First-principles data

When Sr2PuS4 (space group Pbam) is calculated with r²SCAN+rVV10 shifted to the HSE06 gap, the n (E ∥ a, λ = 589 nm) is 2.53, the refractive index along the b axis at 589 nm is 2.69 and the refractive index along the c axis at 589 nm is 2.76.
We ran r2SCAN on hexagonal Al3CoGd3Ge2 (space group P-62m) and found that its G-modulus is 69.8 GPa, its elastic modulus (E) is 167 GPa, its Poisson's ratio ν is 0.19, its density ρ is 7.12 g cm⁻³, its bulk modulus (K) is 90.4 GPa and its universal elastic anisotropy index is 0.39.
When Sr2CuSi (space group R3m) is calculated with r2SCAN, the phonon-limited resistivity at 300 K along the most conductive direction (r2SCAN, with any spin-orbit correction) is 24.79 uOhm cm.
When the Y2C3(100)/ZnGa2O4(100) interface is calculated with r²SCAN+rVV10, the shortest film–substrate distance is 1.96 Å.
When triclinic VSnMg2O6 (space group P1) is calculated with r²SCAN+U, the Mg RMS displacement per axis at 0 K is 0.049 Å, the Sn RMS displacement per axis at 0 K is 0.030 Å, the V RMS displacement per axis at 0 K is 0.036 Å and the O RMS displacement per axis at 0 K is 0.053 Å.
We ran PBEsol on tetragonal Na2Rb2SeTe (space group P4mm) (remark: without LO-TO splitting) and found that its ω_max(Γ) is 187 1/cm.
When MgMn5Cr(PO4)6 (space group P1) is calculated with r²SCAN+U, the Js is 0.026 T.
When FeNiPd4 (space group C2/m) is calculated with HSE06, the theoretical bandgap is 0.00 eV.
We ran HISS on tetragonal CuLaTe (space group P4/nmm) and found that its volume per atom is 28.4 Å³ per atom.
When tetragonal MoGaBa2O6 (space group I4/mmm) is calculated with r²SCAN+U, the bulk/shear modulus ratio is 1.91, the speed of longitudinal sound waves is 6.35 km/s, the transverse acoustic velocity is 3.53 km/s, the average sound velocity is 3.93 km/s, the Debye temperature TD is 498 K and the minimum lattice thermal conductivity is 1.4 W/m·K.
When PdSnS4 (space group P2/m) is calculated with r²SCAN+rVV10 shifted to the HSE06 gap, the long-wavelength limit of the optical refractive index n∞ is 3.21, the high-frequency dielectric constant ε∞ is 10.3, the refractive index n (λ = 589 nm) is 3.90, the Δn(λ → ∞) is 0.471, the birefringence value (Δn) at λ = 589 nm is 0.680 and the direct absorption onset at α = 1 μm⁻¹ is 1.67 eV.
We ran r²SCAN+rVV10 on triclinic Cs4Th2P6S18 (space group P-1) and found that its single-crystal elastic constant C45 is -1.5 GPa, its single-crystal elastic constant C46 is -0.9 GPa and its single-crystal elastic constant C56 is -1.0 GPa.
When lithium at an interstitial site (Li_i) in B1 barium sulfide is calculated with r²SCAN+rVV10 with HSE06 band edges, the (+/0) donor level above the valence band is 3.08 eV and the (+/0) donor level below the conduction band is 0.04 eV.
We ran r²SCAN + SOC on free carriers (electrons) in monoclinic Ag3YP2S8 (space group C2/c) and found that its thermoelectric power (TEP) at 900 K with doping of 1e+18 per cubic centimetre is -707 μV/K, its thermoelectric power (TEP) at 900 K with doping of 1e+19 per cubic centimetre is -509 μV/K, its thermoelectric power (TEP) at 900 K with doping of 1e+20 per cubic centimetre is -312 μV/K and its thermoelectric power (TEP) at 900 K with doping of 1e+21 per cubic centimetre is -120 μV/K.
We ran r2SCAN on Nb2C (space group Pnnm) (no spin) and found that its volume per atom is 14.0 Å³ per atom.
When tetragonal VGeSb (space group P4/nmm) is calculated with r2SCAN, the plasma energy is 1.69 eV, the root-mean-square Fermi velocity is 2.75 ×10⁵ m/s, the ρλ is 54.4 ×10⁻¹⁶ Ω m², the minimum plasma frequency is 1.52 eV, the highest plasma frequency ωp in any direction is 1.77 eV and the resistivity–mean free path product along the best axis is 47.2 ×10⁻¹⁶ Ω m².
We ran PET-OMAD-S (machine-learned potential) on tetragonal AlIn4P4As (space group I-4m2) and found that its lowest q = 0 optical phonon frequency ν_opt (minus sign if imaginary) is 47.35 1/cm.
We ran r²SCAN+rVV10 on the trigonal SiO2(10-10)/AlN(10-10) interface, lattice match 2 and found that its shortest film–substrate distance is 1.73 Å.
We ran r²SCAN+rVV10 on orthorhombic AlS2H (space group Cmc2_1) and found that its monolayer thickness between outermost atomic centers is 6.02 Å, its basal spacing of the crystal is 8.27 Å and its closest interlayer contact distance is 2.82 Å.
When monoclinic Ga2CuSc2 (space group C2/m) is calculated with r2SCAN, the bulk modulus B0 is 95 GPa.
When rhombohedral URbTeSe (space group R3m) is calculated with r²SCAN+rVV10, the size of the spin moment per uranium atom with spin-orbit interaction included is 2.57 μ_B and the total spin magnetic moment with spin-orbit coupling is 2.89 μB per formula unit.
When trigonal CoMnGe (space group P3m1) is calculated with r2SCAN, the partial DOS of Mn 3d states at EF per eV and Mn atom is 0.27, the partial DOS of Co 3d states at EF per eV and Co atom is 0.51, the partial DOS of Ge 4s states at EF per eV and Ge atom is 0.021 and the partial DOS of Ge 4p states at EF per eV and Ge atom is 0.17.
When a MoSeTe/Mo0.75W0.25S2 heterobilayer is calculated with r²SCAN+rVV10, the binding energy between the layers is 17.7 meV/Å², the interlayer distance d is 3.66 Å and the interlayer dipole step is -0.110 eV.
When orthorhombic C15H11NS (space group Cmc2_1) is calculated with r²SCAN+rVV10, the G-modulus is 5.6 GPa, the elastic modulus (E) is 14.5 GPa, the Poisson's ratio ν is 0.30, the density ρ is 1.43 g cm⁻³, the bulk modulus (K) is 11.6 GPa and the universal elastic anisotropy index is 1.3.
When rhombohedral Al4Fe2Mn (space group R-3m) (at 5 GPa) is calculated with PBEsol (remark: doubtful), the volume per atom is 12.7 Å³ per atom.
We ran PBEsol on trigonal Sr2BaO3 (space group P-3m1) (remark: without LO-TO splitting) and found that its ω_max(Γ) is 424 1/cm.
When tetragonal Sn5S2Se3 (space group I4/mmm) (cell parameters taken from Pb5S2Se3) is calculated with r2SCAN, the lowest q = 0 optical phonon frequency ν_opt (minus sign if imaginary) is -112.7 1/cm.
We ran r²SCAN+rVV10 on orthorhombic AlBi3Se6 (space group Cmc2_1) and found that its E above hull is 59 meV atom⁻¹, its cohesive energy is 3.28 eV atom⁻¹, its density ρ is 6.76 g cm⁻³ and its E_form (SOC) is -0.433 eV atom⁻¹.
When NaRhS2 (space group P-3m1) is calculated with r2SCAN, the hole effective mass (harmonic mean over directions) is 1.350 m0, the shear modulus (VRH average) is 41.34 GPa, the VRH Young's modulus is 104.9 GPa, the elastic tensor component C11 is 161.1 GPa and the elastic tensor component C12 is 56.39 GPa.
When tetragonal Ga5NiU (space group P4/mmm) is calculated with r2SCAN, the magnetic moment is 0.00 μ_B/atom.
When Pd9Au2Bi4 (space group P-3m1) is calculated with r2SCAN, the volume-normalized absorption cross section of a small nanosphere in water (400–700 nm) is 15 μm²/μm³ and the volume-normalized absorption cross section of a small nanosphere in water (700–1350 nm) is 5.5 μm²/μm³.
When trigonal RuHf2 (space group P-3m1) is calculated with r²SCAN-L, the N(E) within ~0.2 eV of EF is 1.255 states/eV per atom.